First-principles data

[PBEsol+DMFT] RhCo2Pt, film with its surfaces parallel to the (100) planes, thickness t ≈ 7 Å: γel = 72.96 mJ/(mol K²)